First-principles data

Q: What does MACE-MPA-0 (machine-learned potential) give for Co$_{14}$AgRh (space group Cm)?
A: The cell volume V is 372.0 Å³ and the number of atoms in the cell is 32.